When cubic Ba$_2$GaNbO$_6$ (#225) is calculated with DFT (r2SCAN), the M$_{tot}$ is 0.00 μB per formula unit.
When V3Re2Al (P4/mmm) is calculated with DFT (r2SCAN) (remark: another spin order may be lower), the magnetic moment is 1.84 μB/formula unit.
When ZnGaPS (Pmn21) is calculated with DFT (r2SCAN), the net magnetic moment is 0.00 μB/formula unit.
When tetrataenite (FeNi) is calculated with DFT (PBEsol), the magnetic moment is 3.20 μB/formula unit.
When Tb7MnI12 (R-3) is calculated with r2SCAN+rVV10 (remark: 4f moments left out; the magnetic order is undecided), the magnetic moment is 2.0 μB/formula unit.
We ran r2SCAN+rVV10 on monoclinic CrNb$_4$V$_2$SiO$_{20}$ (#3) and found that its total magnetic moment is 0.00 μB per formula unit.
We ran DFT (r2SCAN) on trigonal BaSr$_2$Hf$_6$N$_9$ (#164) and found that its net moment per formula unit is 0.00 μB.
When cubic SrNi$_2$ (#227) is calculated with DFT (r2SCAN), the net moment per formula unit is 0.2 μB.
We ran DFT (PBEsol) on MoO3·H2O (C2) and found that its net magnetic moment is 0.00 μB per formula unit.
We ran DFT (PBE) on monoclinic B$_4$O$_5$S (#5) and found that its magnetic moment is 0.00 μB/formula unit.
We ran DFT (PBEsol) on monoclinic NaSr$_2$Si$_2$PN$_6$ (#14) and found that its M$_{tot}$ is 0.00 μB per formula unit.
When tetragonal MoAu$_8$ (#139) is calculated with DFT (PBEsol) (remark: another spin order may be lower), the magnetic moment is 1.80 μB per formula unit.